{"compound": "Ba4MgZn", "space_group": "P4/mmm, No. 123", "method": "r2SCAN meta-GGA", "spectral reflectance R(λ) at 450 nm [%]": 43, "spectral reflectance R(λ) at 550 nm [%]": 49, "spectral reflectance R(λ) at 633 nm [%]": 55, "spectral reflectance R(λ) at 650 nm [%]": 57}
{"compound": "Sr2FeWO6", "space_group": "P21/c", "method": "r2SCAN+U", "W–O nearest-neighbor distance [Å]": 1.92, "Fe–O nearest-neighbor distance [Å]": 2.06, "Sr–O nearest-neighbor distance [Å]": 2.54}
{"compound": "Rb2Cu2PuS4", "space_group": "C2/m, No. 12", "method": "r2SCAN meta-GGA", "density-of-states mass of conduction electrons [mₑ]": 11, "N_C (300 K) [per cm³]": 9.1e+20, "energy separation to the next conduction band of the same spin [eV]": 0.06, "hole effective mass m_h* [mₑ]": 2.4, "m*_DOS,h [mₑ]": 6.0, "N_v at 300 K [per cm³]": 3.6e+20}
{"compound": "Sb2Te(0001)/PdP2O6(210) junction", "method": "r2SCAN+rVV10", "remark": "this method failed a lab check: work of separation", "work of interfacial separation [J/m²]": 0.826}